Simulation summary

Crystal, Symmetry, Method, Result
hexagonal Ti6FeP2, P-62m, DFT (r2SCAN), energy above hull 84 meV/atom; cohesive energy 5.16 eV/atom; states at Fermi level 0.66 per eV per atom; unenhanced Sommerfeld coefficient 13.95 mJ/(mol K²); density 5.09 g/cm³
rhombohedral Co3NiTe8, R-3, PBEsol+DMFT, electronic heat capacity coefficient γ 27.41 mJ/(mol K²)
tetragonal KCl2F8, I422, DFT (r2SCAN), energy above hull 70 meV/atom; cohesive energy 2.03 eV/atom; states at Fermi level 1.01 per eV per atom; unenhanced Sommerfeld coefficient 26.3 mJ/(mol K²); density 2.21 g/cm³
tetragonal AgAu7Sn2Sb2, I4/mmm, DFT (r2SCAN), energy above hull 58 meV/atom; cohesive energy 3.22 eV/atom; states at Fermi level 0.34 per eV per atom; unenhanced Sommerfeld coefficient 9.6 mJ/(mol K²); density 11.99 g/cm³; formation energy with spin-orbit coupling -0.026 eV/atom